First-principles data

| Crystal | Space group | Theory | Result |
|---|---|---|---|
| cesium potassium lanthanum telluride Cs2KLa3Te6 | C2/m | r2SCAN+D3(BJ) | cell volume V (24 atoms) 1003 Å³ |
| Y3Zn2Ga intermetallic | P-3m1 | r2SCAN+SOC | cell volume V (6 atoms) 136.1 Å³ |
| yttrium lutetium tungsten nitride YLu3W4N12 | C2 | HSE06 | cell volume V 606.2 Å³; number of formula units Z 2; volume per atom 15.16 Å³ |
| Ba2SnBi5 intermetallic | I4mm | HSE06 | cell volume V 546.9 Å³; number of atoms in the cell 16 |
| Sr2(PO4)F | I-42d | r²SCAN | cell volume V 470.4 Å³; number of atoms in the cell 32 |
| Tm2Ni3In5 intermetallic | Cmc21 | r²SCAN | cell volume V (Z = 4) 772.8 Å³ |
| NaIn | Fd-3m | r²SCAN | cell volume V (16 atoms) 392.6 Å³; volume per atom 24.54 Å³ |
| thallium nickel chloride Tl2NiCl5 | P4/mmm | r2SCAN+U+rVV10 | cell volume V 214.5 Å³; number of atoms in the cell 8; volume per atom 26.81 Å³ |
| mercury magnesium sulfide HgMg3S4 | P-4m2 | PBEsol | cell volume V (8 atoms) 185.8 Å³ |
| rubidium scandium chloride Rb3ScCl6 | Fm-3m | r²SCAN | cell volume V 1355 Å³; number of atoms in the cell 40 |
| Ta4CN3 | Pm-3m | SevenNet-l3i5 (machine-learned potential) | cell volume V 86.92 Å³; number of atoms in the cell 8 |
| magnesium iron chloride MgFeCl5 | C2/c | r2SCAN+U+rVV10 | cell volume V 721.3 Å³; number of atoms in the cell 28 |
| TiMo7 intermetallic | Im-3m | r2SCAN+SOC | cell volume V 249.7 Å³; number of formula units Z 2; volume per atom 15.60 Å³ |
| α-cristobalite silica | P41212 | Tersoff (force field) | cell volume V (Z = 4) 183.7 Å³ |
| Mg2Cu | Pnma | r2SCAN+rVV10 | cell volume V 207.6 Å³; number of formula units Z 4 |
| rubidium aluminum molybdenum iodide RbAlMoI7 | C2/m | r2SCAN+rVV10 | cell volume V (40 atoms) 1579 Å³; volume per atom 39.48 Å³ |
| La2Rh intermetallic | Pnma | r²SCAN | cell volume V 341.2 Å³; number of atoms in the cell 12 |
| copper aluminum diselenide | P3m1 | LDA | cell volume V (4 atoms) 83.54 Å³; volume per atom 20.88 Å³ |
| strontium magnesium hydride SrMgH4 | Cmc21 | r²SCAN | cell volume V 297.4 Å³; number of formula units Z 4; volume per atom 12.39 Å³ |
| LuHfN | P-6m2 | HSE06 | cell volume V (6 atoms) 100.8 Å³ |
| Ga3Al2BAsSb5 | Cm | LDA | cell volume V 601.8 Å³; number of atoms in the cell 24; volume per atom 25.07 Å³ |
| Nb2CGa MAX phase | P63/mmc | r²SCAN | cell volume V (8 atoms) 115.6 Å³ |
| ytterbium vanadium oxide YbVO3 | P-1 | r2SCAN+U | cell volume V (20 atoms) 219.0 Å³ |
| AuIn intermetallic | Pm-3m | r2SCAN+rVV10 | cell volume V (Z = 1) 40.65 Å³; volume per atom 20.33 Å³ |
| magnesium cadmium selenide MgCd2Se3 | P21 | r²SCAN | cell volume V (Z = 2) 335.7 Å³ |
| Bi2Sb2SSeTe4 | Cm | rVV10 | cell volume V 647.6 Å³; number of formula units Z 2; volume per atom 32.38 Å³ |
| Ge3Si | C2/m | PBEsol | cell volume V 354.3 Å³; number of formula units Z 4 |
| lithium nickel sulfide LiNi2S4 | Fd-3m | MACE-MPA-0 (machine-learned potential) | cell volume V (Z = 8) 906.6 Å³ |
| gadolinium oxide | R-3c | r²SCAN | cell volume V (hexagonal axes) 459.0 Å³; number of formula units Z 6; volume per atom 15.30 Å³ |
| Sr2Sc2Si2O | I4/mmm | SevenNet-l3i5 (machine-learned potential) | cell volume V 313.8 Å³; number of atoms in the cell 14 |
| fcc platinum | - | GFN1-xTB (tight binding) | cell volume V 69.20 Å³; number of atoms in the cell 4; volume per atom 17.30 Å³ |
| TlBO3 | Pnma | r2SCAN+rVV10 | cell volume V (Z = 4) 214.6 Å³ |